1. C14H14CoN2O8 (No. 2): r²SCAN+rVV10 shifted to the HSE06 gap calculated absorption onset relative to the band gap 0.16 eV, lowest photon energy with direct absorption coefficient α_dir ≥ 10 μm⁻¹ 3.12 eV, optical absorption coefficient for vertical transitions at a wavelength of 589 nm 0.00 per μm, ideal PCE at 0.5 μm absorber thickness (direct transitions only) 8.7 %
2. 2H-AuAlO2 (No. 194): r²SCAN shifted to the HSE06 gap calculated absorption onset relative to the band gap 0.86 eV, lowest photon energy with direct absorption coefficient α_dir ≥ 10 μm⁻¹ 2.72 eV, optical absorption coefficient for vertical transitions at a wavelength of 589 nm 0.00 per μm, ideal PCE at 0.5 μm absorber thickness (direct transitions only) 6.1 %
3. Ag4RhF7 (C2/m): r²SCAN shifted to the HSE06 gap calculated absorption onset relative to the band gap 0.13 eV, lowest photon energy with direct absorption coefficient α_dir ≥ 10 μm⁻¹ 4.20 eV, optical absorption coefficient for vertical transitions at a wavelength of 589 nm 1.2 per μm, ideal PCE at 0.5 μm absorber thickness (direct transitions only) 15.8 %
4. CsGdTe4 (cesium gadolinium telluride) (No. 125): r²SCAN+rVV10 shifted to the HSE06 gap calculated absorption onset relative to the band gap 0.96 eV, lowest photon energy with direct absorption coefficient α_dir ≥ 10 μm⁻¹ 1.89 eV, optical absorption coefficient for vertical transitions at a wavelength of 589 nm 16 per μm, ideal PCE at 0.5 μm absorber thickness (direct transitions only) 11.7 %